compound, symmetry, theory, energy separation ΔE to the next valence band [eV]
Ca(HSeO4)2·H2O, P21/c, r²SCAN+rVV10, 0.00
strontium tungsten nitride (Sr₃W₅N₁₂), "Ia3̄d, #230", DFT (r2SCAN), 0.00
Rb2SmTbO4, P2/m, DFT (r2SCAN), 0.00
barium yttrium silver oxide (BaYAgO₃), "P2₁/m, #11", DFT (r2SCAN), 0.00
KHfSe2F, P21/m, r²SCAN+rVV10, 0.20
KSbTeO6, P312, DFT (r2SCAN), 0.02
HO₂Pm, "P2₁/m, #11", DFT (r2SCAN), 0.32
Cl₂NdO₂Sm, "P4mm, #99", DFT (r2SCAN), 0.00
C22H38O6, P1, r²SCAN+rVV10, 0.12
N₂OZr₂, "P1, #1", DFT (r2SCAN), 0.15
Bi2Cu2HfO4S2, I4/mmm, DFT (r2SCAN), 0.47
Sr3AgF7, Cmcm, DFT (r2SCAN), 0.22
rubidium yttrium titanium sulfide (Rb₃Y₃TiS₈), "R3̄m, #166", r²SCAN+rVV10, 0.00
barium bismuth copper selenide (BaBiCuSe₃), "P2₁/m, #11", r²SCAN+rVV10, 0.17
Cs₂HSbSn, "P2₁/m, #11", r²SCAN+rVV10, 0.41
CaO₆Ra₂Se, "Fm3̄m, #225", DFT (r2SCAN), 0.00
Rb2CaCd2Te4, C2/m, r²SCAN+rVV10, 0.08
CuILaP, "R3̄m, #166", r²SCAN+rVV10, 0.00
barium samarium indium selenide (Ba₂SmInSe₅), "Cmc2₁, #36", r²SCAN+rVV10, 0.00
Cu₃In₃Se₈Si, "P4̄, #81", r²SCAN+rVV10, 0.00
C₁₃H₁₈BrClO₃, "P2₁, #4", r²SCAN+rVV10, 0.00
lithium cadmium scandium chloride (LiCdScCl₆), "P3̄1c, #163", DFT (r2SCAN), 0.00
copper zinc tin sulfide (Cu₂ZnSnS₄), "Pmn2₁, #31", DFT (r2SCAN), 0.04
C₆H₁₁N₉O₁₀, "P2₁, #4", r²SCAN+rVV10, 0.01